Calculations on AuRh2Ba8 [C2/m] with r²SCAN+rVV10 yield a computed E_g (with SOC) of 0.00 eV.
Calculations on Ag8Cd15Al8SnS32 [I-4] with r²SCANh yield a computed E_g (with SOC) of 1.61 eV, a D_calc of 4.33 g cm⁻³ and a decomposition energy (negative if stable) of 17 meV/atom.
With r2SCAN meta-GGA, we obtain for ZnIrCa [C2/m] a computed E_g (with SOC) of 0.00 eV.
With r²SCAN+rVV10, we obtain for Bi10Se3 [R-3m] a computed E_g (with SOC) of 0.00 eV.
Calculations on HfY4N5 [I4] with r2SCAN meta-GGA yield a computed E_g (with SOC) of 0.00 eV.
With r2SCAN meta-GGA, we obtain for Sn5Ga2Ba5 [C2/m] a computed E_g (with SOC) of 0.00 eV.
Calculations on NaGeSi12C12H9 [P1] with HSEsol yield a computed E_g (with SOC) of 3.48 eV, a D_calc of 2.40 g cm⁻³ and a decomposition energy (negative if stable) of 52 meV/atom.
Calculations on BiPd4Mn [C2/m] with r2SCAN meta-GGA yield a computed E_g (with SOC) of 0.00 eV.
Calculations on GaSc5Sb2 [I4/mcm] with r2SCAN meta-GGA yield a computed E_g (with SOC) of 0.00 eV.
With r²SCAN+rVV10, we obtain for V4HgTe8 [F-43m] a computed E_g (with SOC) of 0.00 eV.
Calculations on the random-alloy phase of CuGa0.233Rh0.767O2 [R-3m] with HSE06 hybrid DFT yield a computed E_g (with SOC) of 2.56 eV and a computed band gap bowing parameter of 1.45 eV.
Calculations on RhThH4 [P21/m] with HSE06 hybrid DFT yield a computed E_g (with SOC) of 0.00 eV.
With r2SCAN meta-GGA, we obtain for HfNi2Ge [P63/mmc] a computed E_g (with SOC) of 0.00 eV.
Calculations on AlAu2Ba6 [Fmmm] with r²SCAN+rVV10 yield a computed E_g (with SOC) of 0.00 eV.
With r2SCAN meta-GGA, we obtain for SnHf4C2S [P-6m2] a computed E_g (with SOC) of 0.00 eV.
With r2SCAN meta-GGA, we obtain for Pt5Fe4V [P4/mmm] a computed E_g (with SOC) of 0.00 eV.
Calculations on IrNiGe2 [Pmc21] with r2SCAN meta-GGA yield a computed E_g (with SOC) of 0.00 eV.
With r2SCAN meta-GGA, we obtain for LaSb2O6 [P-31m] a computed E_g (with SOC) of 0.00 eV.
Calculations on LaPt3Al2 [Cmcm] with r2SCAN meta-GGA yield a computed E_g (with SOC) of 0.00 eV.
With HSE06 hybrid DFT, we obtain for Cu2GeTe3 [Imm2] a computed E_g (with SOC) of 0.00 eV.
With HSE06 hybrid DFT, we obtain for the random-alloy phase of GeSe1.25S0.75 [I-42d] a computed E_g (with SOC) of 2.62 eV, a computed E_g^dir of 3.00 eV and a computed band gap bowing parameter of 0.67 eV.
Calculations on Ir5Ce2B4 [Fmmm] with r2SCAN meta-GGA yield a computed E_g (with SOC) of 0.00 eV.
Calculations on InCu2S3 [Fdd2] with HSE06 hybrid DFT yield a computed E_g (with SOC) of 0.00 eV.
Calculations on the random-alloy phase of GaN0.969P0.031 [F-43m] with HSE06 hybrid DFT yield a computed E_g (with SOC) of 2.76 eV and a computed band gap bowing parameter of 7.99 eV.
With r²SCAN+rVV10, we obtain for La6SbP2Se3 [C2/m] a computed E_g (with SOC) of 0.00 eV.
With HSE06 hybrid DFT, we obtain for VGd16Si7O40 [P1] a computed E_g (with SOC) of 3.06 eV.
Calculations on Ni3W2Si [Amm2] with r2SCAN meta-GGA yield a computed E_g (with SOC) of 0.00 eV.
Calculations on a random alloy of ZnSnAs0.75P1.25 [I-42d] with HSE06 hybrid DFT yield a computed E_g (with SOC) of 1.29 eV and a computed band gap bowing parameter of 0.10 eV.
Calculations on La8Te4SeS3 [R-3m] with HSE06 hybrid DFT yield a computed E_g (with SOC) of 0.00 eV.
With r2SCAN meta-GGA, we obtain for AlAuCuMg [F-43m] a computed E_g (with SOC) of 0.00 eV.
With HSE06 hybrid DFT, we obtain for V4YLa3O16 [C222] a computed E_g (with SOC) of 4.56 eV.
With r²SCAN+rVV10, we obtain for NbTaSe4 [P-6m2] a computed E_g (with SOC) of 0.00 eV.